P3̄m1 HfTe₂(0001) covered by Im3̄m Na(111) by r2SCAN+rVV10 -> work of separation 0.779 J/m², shortest distance across 3.02 Å, contact potential -2.19 eV
rhombohedral AlInS₂ in R3̄m, #166, in the unit cell of ScInS₂ by SCAN+rVV10 (remark: doubtful: the gap is so narrow that the bands may be crossed or inverted) -> calculated band gap 0.06 eV
La6C2O2N in C2/m by r²SCAN -> resistivity times mean free path along worst axis 29.8 ×10⁻¹⁶ Ω m², spin polarisation of current -7 %
monoclinic MgGeO₃ in P2₁/m, #11, at 300 kelvin by r2SCAN+rVV10 -> frequency below which heat is carried (50%) 107 cm-1, frequency below which heat is carried (90%) 245 cm-1
trigonal MgHgSe₂ in P3m1, #156 by r2SCAN+rVV10 shifted to the HSE06 gap -> refractive index at 589 nm (across c) 2.97, refractive index at 589 nm (along c) 3.49
(112̄0) hexagonal YPt₂Sn surface in P6₃/mmc, #194, YPt₂Sn termination above YPt₂Sn by r²SCAN -> outer atoms move out from slab middle (Sn) 0.10 Å, outer atoms move out from slab middle (Y) -0.10 Å, outer atoms move out from slab middle (Pt) -0.16 Å
rhombohedral ZnCrTi(PO₄)₃ in R3c, #161 by r2SCAN+U -> mean electron mass 30.00 m_e
monoclinic La₄SiSbSe₂ in P2/m, #10 by r2SCAN+rVV10 -> resistivity times mean free path along worst axis 32.7 ×10⁻¹⁶ Ω m²